{"compound": "Ir2GeAs", "space_group": "Pmc21", "method": "r²SCAN", "mean ε2 over 800–2500 nm (interband only, no Drude term)": 9.2}
{"compound": "Pd7Al2Sn", "space_group": "I4/mmm", "method": "r²SCAN", "mean ε2 over 800–2500 nm (interband only, no Drude term)": 50}
{"compound": "HfZr2N", "space_group": "Cmc2_1", "method": "r²SCAN", "mean ε2 over 800–2500 nm (interband only, no Drude term)": 30}
{"compound": "Sc2Cr2C3", "space_group": "C2/m", "method": "r²SCAN", "mean ε2 over 800–2500 nm (interband only, no Drude term)": 31}
{"compound": "YMo2Si2C", "space_group": "P4/mmm", "method": "r²SCAN", "mean ε2 over 800–2500 nm (interband only, no Drude term)": 30}
{"compound": "Sc2Rh3Au3", "space_group": "Pmmm", "method": "r²SCAN", "mean ε2 over 800–2500 nm (interband only, no Drude term)": 23}
{"compound": "Ba2AgAu3As4", "space_group": "P-4m2", "method": "r²SCAN", "mean ε2 over 800–2500 nm (interband only, no Drude term)": 22}
{"compound": "Ta5AlB2", "space_group": "I4/mcm", "method": "r²SCAN", "mean ε2 over 800–2500 nm (interband only, no Drude term)": 34}
{"compound": "Co2RhAl3", "space_group": "P4/mmm", "method": "r²SCAN", "mean ε2 over 800–2500 nm (interband only, no Drude term)": 27}
{"compound": "PrRhIn", "space_group": "P-62m", "method": "r²SCAN", "mean ε2 over 800–2500 nm (interband only, no Drude term)": 42}
{"compound": "V4Cr3Al", "space_group": "P4/mmm", "method": "r²SCAN", "mean ε2 over 800–2500 nm (interband only, no Drude term)": 36}
{"compound": "RhCu5Au2", "space_group": "I4/mmm", "method": "r²SCAN", "mean ε2 over 800–2500 nm (interband only, no Drude term)": 58}